| Compound | Symmetry | Theory | Net magnetic moment [μB per formula unit] |
|---|---|---|---|
| lithium selenoindate | R3̄m | HSE06 | 0.00 |